We ran r²SCAN on La4SbN2 in Cmcm and found that its density is 6.78 g/cm³.
When Hg2CoMoO6 in P1 is calculated with r2SCAN+U, the density is 6.19 g/cm³.
When Hf0.45Si0.34Al0.11Y0.1O1.895 glass is calculated with r2SCAN+rVV10 (remark: a learned potential made the glass), the density is 6.01 g/cm³.
We ran r2SCAN+rVV10 on InAl4Bi2Sb3 in R3m and found that its density is 5.34 g/cm³, its energy above competing phases is 33 meV/atom and its cohesive energy is 3.23 eV/atom.
When Ge12Sb19Se69 glass is calculated with r2SCAN+rVV10 (remark: a learned potential made the glass), the density is 4.73 g/cm³.
We ran r2SCAN+rVV10 on CoTe2 in Pa-3 and found that its density is 8.19 g/cm³, its energy above competing phases is 13 meV/atom, its cohesive energy is 3.51 eV/atom and its states at Fermi level is 0.25 per eV per atom. When CoTe2 (marcasite, Pnnm) is measured, the density is 8 g/cm³ (from X-ray cell) and the cohesive energy is 3.1 eV per atom (atomization enthalpy at 298 K, emf cell).
When K3MgCo2F9 in P4/mmm is calculated with r2SCAN+U, the density is 3.62 g/cm³ and the energy above competing phases is 2 meV/atom.
We ran r²SCAN on YV3O9 in C2221 and found that its density is 3.38 g/cm³, its energy above competing phases is 63 meV/atom and its cohesive energy is 6.15 eV/atom.
We ran r2SCAN+rVV10 on Nb2FeCoSnSb in R3m and found that its density is 8.70 g/cm³ and its cohesive energy is 5.25 eV/atom.
When amorphous Fe78B14Hf8 is calculated with r²SCAN (remark: a learned potential made the glass), the density is 8.402 g/cm³, the mean coordination is 12.205, the mean bond length is 2.549 Å and the formation energy is 0.026 eV/atom.
When Sr2ZrSe4 in Cmmm is calculated with r²SCAN, the density is 4.29 g/cm³ and the cohesive energy is 4.77 eV/atom.
We ran r2SCAN+rVV10 on Cs2TlInSb2 in P-1 (non-spin-polarized) and found that its density is 5.89 g/cm³ and its cohesive energy is 2.51 eV/atom.
We ran r²SCAN on CaNiGe in Pnma and found that its density is 5.33 g/cm³, its energy above competing phases is 47 meV/atom, its cohesive energy is 4.08 eV/atom and its states at Fermi level is 0.63 per eV per atom.
When Ga4GeSi2As6Se3 in C2 is calculated with r²SCAN, the density is 4.87 g/cm³, the energy above competing phases is 69 meV/atom and the cohesive energy is 3.41 eV/atom.
We ran r²SCAN on LaNiGeN in P4/nmm and found that its density is 7.36 g/cm³.
We ran r²SCAN on CaZn2O3 in Pmn21 and found that its density is 4.76 g/cm³, its energy above competing phases is 52 meV/atom and its cohesive energy is 4.37 eV/atom.
We ran r2SCAN+rVV10 on amorphous Nb35Ta7Te58 oxide (remark: a learned potential made the glass) and found that its density is 5.38 g/cm³.
We ran r²SCAN on Sn2Si7Ge in Cm and found that its density is 3.662 g/cm³, its mean distance to the nearest neighbour is 2.402 Å, its lattice constant a is 13.34 Å, its lattice constant b is 4.011 Å, its lattice constant c is 9.843 Å and its β of the conventional cell is 119.3 °.
When Zn3GaN3 in P21/c is calculated with r²SCAN, the density is 6.29 g/cm³, the energy above competing phases is 28 meV/atom and the cohesive energy is 3.27 eV/atom.
We ran r2SCAN+rVV10 on TeS2 in R-3m and found that its density is 4.25 g/cm³, its energy above competing phases is 89 meV/atom and its cohesive energy is 2.80 eV/atom.
When amorphous Al68Si32 oxide is calculated with r2SCAN+rVV10 (remark: a learned potential made the glass), the density is 2.85 g/cm³.
When Co2MnSn in Fm-3m is calculated with r2SCAN+rVV10, the density is 9.28 g/cm³, the energy above competing phases is -42 meV/atom, the cohesive energy is 4.36 eV/atom and the states at Fermi level is 0.37 per eV per atom.
We ran r2SCAN+rVV10 on As5Ga30S65 glass (remark: a learned potential made the glass) and found that its density is 3.19 g/cm³.
We ran r2SCAN+rVV10 on NaLiGa2 in Cmcm (non-spin-polarized) and found that its density is 3.96 g/cm³, its cohesive energy is 2.36 eV/atom and its states at Fermi level is 0.19 per eV per atom.